According to r2SCAN, In4AsTe3 (I4/mmm, no. 139) has a volume of the unit cell (16 atoms) of 453.4 Å³.

At the PBEsol+D3 level, Zn4SbP3I4 (Cm, no. 8) shows a volume of the conventional unit cell (24 atoms) of 662.1 Å³ and a volume per atom of 27.59 Å³.

At the GFN1-xTB (tight binding) level, SbB3N4 (Amm2, no. 38) shows a unit cell volume of 181.7 Å³ and a number of atoms in the cell of 16.

At the HSE06 level, PbSnBa2O6 (Fm-3m, no. 225) shows a unit cell volume of 591.7 Å³ and a number of formula units Z of 4.

At the PET-MAD-S 1.6 (machine-learned potential) level, Pt3S2Se2Te2 (C2/m, no. 12) (remark: doubtful: it relaxed to a cell whose proportions differ from the given one's by over 8%) shows a volume of the conventional unit cell of 429.3 Å³ and a number of atoms in the cell of 18.

At the PBEsol level, wurtzite CdO shows a volume of the conventional unit cell (Z = 2) of 64.19 Å³.

At the PBEsol level, Zn2TaTi3C2 (P3m1, no. 156) shows a volume of the conventional unit cell of 108.5 Å³, a number of atoms in the cell of 8 and a volume per atom of 13.56 Å³.

At the PBEsol level, HfRu3N4 (Pm-3m) shows a unit cell volume of 81.10 Å³ and a number of atoms in the cell of 8.

At the HSE12s+SOC level, Ga3RhIr2Mg3 (P-62m, no. 189) shows a volume of the conventional unit cell (Z = 1) of 138.4 Å³.

According to r2SCAN, Cs2RbCeCl6 (Fm-3m) has a unit cell volume of 1589 Å³, a number of formula units Z of 4 and a volume per atom of 39.72 Å³.

At the r2SCAN level, monazite NdPO4 shows a cell volume V of 294.7 Å³ and a number of formula units Z of 4.

At the vdW-DF2 level, V4NO (I41md, no. 109) shows a unit cell volume (24 atoms) of 274.8 Å³ and a volume per atom of 11.45 Å³.

According to r2SCAN, Nb3TiZr (Cmcm, no. 63) has a conventional cell volume of 374.0 Å³ and a number of formula units Z of 4.

According to CHGNet 0.3.0 (machine-learned potential), Al3InP4 (R3m, no. 160) has a volume of the conventional unit cell (hexagonal axes, 24 atoms) of 527.3 Å³.

According to LDA, AlIn2GaAs2Bi2 (Pmm2, no. 25) has a conventional cell volume (8 atoms) of 231.7 Å³ and a volume per atom of 28.96 Å³.

At the r2SCAN level, CuK2RbF6 (P21/c, no. 14) shows a unit cell volume (20 atoms) of 337.2 Å³ and a volume per atom of 16.86 Å³.

According to optB88-vdW, GeS (P4/nmm, no. 129) has a cell volume V (Z = 2) of 85.92 Å³.

At the PBE level, Sn5Ge3Si2 (Cm, no. 8) shows a cell volume V of 578.7 Å³ and a number of formula units Z of 2.

At the r2SCAN level, CaSr2BaSb2O (I4mm, no. 107) shows a unit cell volume of 439.9 Å³ and a number of atoms in the cell of 14.

According to GAM, NaBC (P-6m2, no. 187) has a cell volume V of 28.80 Å³ and a number of atoms in the cell of 3.

According to r2SCAN+rVV10, NbReO6 (P21) has a volume of the conventional unit cell of 196.5 Å³ and a number of atoms in the cell of 16.

According to rVV10, C7H5I2NO2 (P-1, no. 2) has a unit cell volume of 448.2 Å³, a number of atoms in the cell of 34 and a volume per atom of 13.18 Å³.

At the r2SCAN level, InGa5BSb7 (R3m) shows a unit cell volume (hexagonal axes) of 1183 Å³, a number of atoms in the cell of 42 and a volume per atom of 28.18 Å³.

At the r2SCAN+rVV10 level, Tl2NaRbTe4 (I422, no. 97) shows a unit-cell volume of 546.7 Å³ and a number of formula units Z of 2.